Computed values

- Ag6SiO4(SeO4) (I4_1/amd): r2SCAN ⟨q_Bader⟩(Ag) 0.63 e, ⟨q_Bader⟩(Si) 3.29 e, ⟨q_Bader⟩(Se) 2.92 e, ⟨q_Bader⟩(O) -1.25 e
- BaCe2O4 (Pnma): r2SCAN+U vibrational Helmholtz free energy at 50 K 42 meV atom⁻¹, vibrational Helmholtz free energy at 100 K 39 meV atom⁻¹, vibrational Helmholtz free energy at 200 K 24 meV atom⁻¹, vibrational Helmholtz free energy at 298 K -1 meV atom⁻¹, vibrational Helmholtz free energy at 600 K -118 meV atom⁻¹, vibrational Helmholtz free energy at 1000 K -332 meV atom⁻¹